Q: What does r2SCAN+rVV10 give for C₁₇H₁₂N₂ (space group P1̄)?
A: The mean Bader charge (C) is 0.12 e, the mean Bader charge (H) is 0.05 e and the mean Bader charge (N) is -1.27 e.

Q: What does r²SCAN give for Ba3Ga(BO3)3 (space group R-3)?
A: The mean Bader charge (Ba) is 1.62 e, the mean Bader charge (Ga) is 2.05 e, the mean Bader charge (B) is 2.39 e and the mean Bader charge (O) is -1.56 e.

Task: estimate the r²SCAN result for Sc2Zn3 (space group Cmcm).
Answer: mean Bader charge (Sc) 1.44 e and mean Bader charge (Zn) -0.96 e

Task: estimate the r²SCAN result for Ce₂N₂S (space group P3̄m1).
Answer: mean Bader charge (Ce) 2.04 e, mean Bader charge (N) -1.45 e and mean Bader charge (S) -1.19 e

Q: What does r²SCAN give for PuPd₂GeSi (space group I4mm)?
A: The mean Bader charge (Pu) is 1.50 e, the mean Bader charge (Pd) is -0.67 e, the mean Bader charge (Ge) is -0.36 e and the mean Bader charge (Si) is 0.20 e.

Q: What does r²SCAN give for HfCuAl (space group P6̄2m)?
A: The mean Bader charge (Hf) is 1.46 e, the mean Bader charge (Cu) is -2.41 e and the mean Bader charge (Al) is 0.94 e.

Task: estimate the r²SCAN result for Hf₂ZrB₆ (space group P6/mmm).
Answer: mean Bader charge (Hf) 1.68 e, mean Bader charge (Zr) 1.64 e and mean Bader charge (B) -0.84 e

Q: What does r2SCAN+U give for orthorhombic perovskite CaCoO3 (space group Pnma)?
A: The mean Bader charge (Ca) is 1.61 e, the mean Bader charge (Co) is 1.73 e and the mean Bader charge (O) is -1.11 e.

Q: What does r²SCAN give for Pd₃CuZn₂ (space group Cmmm)?
A: The mean Bader charge (Pd) is -0.40 e, the mean Bader charge (Cu) is 0.20 e and the mean Bader charge (Zn) is 0.50 e.

Q: What does r²SCAN give for Zr6CuAl2 (space group P-62m)?
A: The mean Bader charge (Zr) is 0.79 e, the mean Bader charge (Cu) is -1.86 e and the mean Bader charge (Al) is -1.43 e.

Q: What does r2SCAN+rVV10 give for CsRaP (space group Pnma)?
A: The mean Bader charge (Cs) is 0.64 e, the mean Bader charge (Ra) is 1.27 e and the mean Bader charge (P) is -1.92 e.

Q: What does r²SCAN give for Cs₃Al₂H₉ (space group P6₃/mmc)?
A: The mean Bader charge (Cs) is 0.82 e, the mean Bader charge (Al) is 2.34 e and the mean Bader charge (H) is -0.79 e.

Task: estimate the r2SCAN+rVV10 result for La₂MgCoTe (space group P4/mmm).
Answer: mean Bader charge (La) 1.11 e, mean Bader charge (Mg) 1.37 e, mean Bader charge (Co) -2.11 e and mean Bader charge (Te) -1.48 e

Q: What does r²SCAN give for Ti₃AlN (space group C2/m)?
A: The mean Bader charge (Ti) is 1.01 e, the mean Bader charge (Al) is -1.06 e and the mean Bader charge (N) is -1.99 e.

Q: What does r2SCAN+rVV10 give for K2ScHBr6 (space group P-1)?
A: The mean Bader charge (K) is 0.86 e, the mean Bader charge (Sc) is 1.92 e, the mean Bader charge (H) is 0.26 e and the mean Bader charge (Br) is -0.65 e.

Q: What does r2SCAN+rVV10 give for C₁₂H₁₆O₅ (space group P1̄)?
A: The mean Bader charge (C) is 0.13 e, the mean Bader charge (H) is 0.12 e and the mean Bader charge (O) is -0.72 e.

Task: estimate the r2SCAN+rVV10 result for CsTlGeSe2S (space group P-1).
Answer: mean Bader charge (Cs) 0.81 e, mean Bader charge (Tl) 0.55 e, mean Bader charge (Ge) 1.19 e, mean Bader charge (Se) -0.83 e and mean Bader charge (S) -0.89 e

Task: estimate the r2SCAN+rVV10 result for NpTe (space group Pm-3m).
Answer: mean Bader charge (Np) 1.17 e and mean Bader charge (Te) -1.17 e

Q: What does r²SCAN give for MgPt₂Al (space group Fm3̄m)?
A: The mean Bader charge (Mg) is 1.64 e, the mean Bader charge (Pt) is -1.86 e and the mean Bader charge (Al) is 2.08 e.

Task: estimate the r2SCAN+rVV10 result for C₄H₆O₆ (space group P2₁).
Answer: mean Bader charge (C) 1.13 e, mean Bader charge (H) 0.47 e and mean Bader charge (O) -1.22 e

Q: What does r2SCAN+rVV10 give for (NO₂)SbF₆ (space group Cmmm)?
A: The mean Bader charge (Sb) is 3.41 e, the mean Bader charge (N) is 1.07 e, the mean Bader charge (O) is -0.08 e and the mean Bader charge (F) is -0.72 e.

Task: estimate the r²SCAN result for PbAlF₅ (space group I4/m).
Answer: mean Bader charge (Pb) 1.68 e, mean Bader charge (Al) 2.64 e and mean Bader charge (F) -0.86 e

Q: What does r²SCAN give for Ti₄Ir₂Pd₃ (space group C2/m)?
A: The mean Bader charge (Ti) is 1.47 e, the mean Bader charge (Ir) is -1.64 e and the mean Bader charge (Pd) is -0.87 e.

Task: estimate the r2SCAN+rVV10 result for RbRhPuS3 (space group P21/m).
Answer: mean Bader charge (Rb) 0.82 e, mean Bader charge (Rh) 0.23 e, mean Bader charge (Pu) 1.83 e and mean Bader charge (S) -0.96 e

Task: estimate the r²SCAN result for BaNi₁₂B₆ (space group R3̄m).
Answer: mean Bader charge (Ba) 1.28 e, mean Bader charge (Ni) 0.04 e and mean Bader charge (B) -0.29 e

Task: estimate the r²SCAN result for CePd₂Al₃ (space group P6/mmm).
Answer: mean Bader charge (Ce) 1.49 e, mean Bader charge (Pd) -2.09 e and mean Bader charge (Al) 0.90 e

Q: What does r²SCAN give for NaYP₄O₁₂ (space group P2₁/c)?
A: The mean Bader charge (Na) is 0.91 e, the mean Bader charge (Y) is 2.42 e, the mean Bader charge (P) is 3.88 e and the mean Bader charge (O) is -1.57 e.

Q: What does r²SCAN give for SrYGa₃ (space group Cmcm)?
A: The mean Bader charge (Sr) is 1.35 e, the mean Bader charge (Y) is 1.60 e and the mean Bader charge (Ga) is -0.99 e.

Q: What does r²SCAN give for PdPt₂ (space group I4/mmm)?
A: The mean Bader charge (Pd) is 0.14 e and the mean Bader charge (Pt) is -0.07 e.

Task: estimate the r2SCAN+rVV10 result for Sc5Sb4Te (space group I4/m).
Answer: mean Bader charge (Sc) 1.58 e, mean Bader charge (Sb) -1.63 e and mean Bader charge (Te) -1.36 e

Task: estimate the r2SCAN+rVV10 result for Hg₃Cd₃P₂Cl₆ (space group P3̄m1).
Answer: mean Bader charge (Hg) 0.40 e, mean Bader charge (Cd) 1.09 e, mean Bader charge (P) -0.28 e and mean Bader charge (Cl) -0.65 e

Q: What does r²SCAN give for Sc₄PdIn₃ (space group P4/mmm)?
A: The mean Bader charge (Sc) is 1.38 e, the mean Bader charge (Pd) is -1.74 e and the mean Bader charge (In) is -1.26 e.